Computed values

Calculations on In0.8125Al0.1875Sb/In0.8125Ga0.1875Sb on InSb(001) with HSE06 with spin–orbit coupling (remark: a layer has next to no gap) yield a barrier height for electrons going from In₀.₈₁₂₅Al₀.₁₈₇₅Sb to In₀.₈₁₂₅Ga₀.₁₈₇₅Sb of -0.246 eV, a barrier height for holes going from In₀.₈₁₂₅Al₀.₁₈₇₅Sb to In₀.₈₁₂₅Ga₀.₁₈₇₅Sb of -0.097 eV, a theoretical band gap of In₀.₈₁₂₅Al₀.₁₈₇₅Sb of 0.309 eV and a theoretical band gap of In₀.₈₁₂₅Ga₀.₁₈₇₅Sb of -0.034 eV.